DFT results

Calculations on trigonal LaO6Rh2 (P-31m, #162) (+1.2% equibiaxial strain in (10-10)) with PBEsol+DMFT yield an electronic specific heat coefficient Cel/T of 60.435 mJ/(mol K²). With a learned potential, harmonic, on a structure that the potential relaxed and DFT didn't, we obtain for K2TeS3 (P21/c) a first phononic band gap edge ratio from a machine-learned interatomic potential (upper/lower, 1 when there is no gap) of 1.06, a ZPE (MLIP) of 30.3 meV atom⁻¹ and a vibrational entropy at 298 K by a learned potential of 223.8 J/(mol K).